Simulation summary

Fr2PbF4 in I4/mmm by DFT-r2SCAN → unit cell volume 357.7 Å³, number of formula units Z 2
Cu2 In2 S1 Te3 in C2 by PBEsol0+SOC → unit cell volume 431.5 Å³, number of formula units Z 2
lanthanum hafnium zirconium oxide La₄Hf₂ZrO₁₂ in R-3 by DFT-PBEsol → unit cell volume (hexagonal axes, Z = 3) 767.2 Å³
lead zirconium hafnium oxide Pb₃ZrHf₂O₉ in Cm by DFT-PBEsol → unit cell volume (30 atoms) 430.0 Å³, volume per atom 14.33 Å³
S3 Te1 Zn4 in R3m by DFT-PBEsol → cell volume V (hexagonal axes) 509.9 Å³, number of formula units Z 3
Bi2OSF2 in Pmc21 by DFT-r2SCAN → unit cell volume (12 atoms) 212.4 Å³
cobalt ruthenium sulfide CoRu₂S₆ in P-3 by r2SCAN+rVV10 → unit-cell volume 1045 Å³, number of formula units Z 8
barium thorium silicide BaTh₂Si₆ in P6/mmm by r2SCAN+rVV10 → unit cell volume 195.9 Å³, number of atoms in the cell 9, volume per atom 21.77 Å³
TaWFe₆ intermetallic in R-3m by DFT-r2SCAN → cell volume V (hexagonal axes) 933.1 Å³, number of atoms in the cell 72
rhodium germanide RhGe in Pnma by OFR2 → unit cell volume (8 atoms) 119.4 Å³, volume per atom 14.93 Å³
hexagonal PtSn by DFT-r2SCAN → volume of the unit cell (Z = 2) 81.16 Å³
H4 S2 Sc4 Se1 Te1 in C2/m by DFT-r2SCAN → conventional cell volume 335.8 Å³, number of atoms in the cell 24
ZrTiSi2 in Amm2 by SG4 → conventional cell volume (8 atoms) 127.9 Å³
MnCo5Ga2 in P4/mmm by DFT-r2SCAN → cell volume V (8 atoms) 92.16 Å³, volume per atom 11.52 Å³
RbMgInF6 in Imma by DFT-r2SCAN → unit cell volume 599.0 Å³, number of atoms in the cell 36
B4N3Sb in P3m1 by PET-OMAD-S (machine-learned potential) → unit cell volume 69.84 Å³, number of formula units Z 1
rhenium oxide Re₂O₇ in P2₁2₁2₁ by BLYP (remark: it relaxed far from the starting structure) → cell volume (Z = 8) 1963 Å³
zirconium selenide ZrSe₂ in P6₃mc by SCAN+rVV10 → unit cell volume (Z = 2) 156.7 Å³
strontium copper yttrium sulfide SrCuYS₃ in Cmcm by DFT-r2SCAN → cell volume V 522.9 Å³, number of formula units Z 4, volume per atom 21.79 Å³
In4GaYN6 in Cm by GFN1-xTB (tight binding) → volume of the unit cell (Z = 2) 323.6 Å³, volume per atom 13.48 Å³
Hf1 O6 Sr1 Te1 in P312 by DFT-HSE06 → cell volume (Z = 1) 132.5 Å³
molybdenum chloride MoCl₅ in P-1 by r2SCAN+U+rVV10 → unit cell volume (12 atoms) 298.8 Å³
α-Bi₂SeO₅ by r2SCAN+rVV10 → unit-cell volume 1007 Å³, number of formula units Z 8
S2 Te1 in C2 by HSE06+D3 → volume of the conventional unit cell (6 atoms) 177.1 Å³, volume per atom 29.52 Å³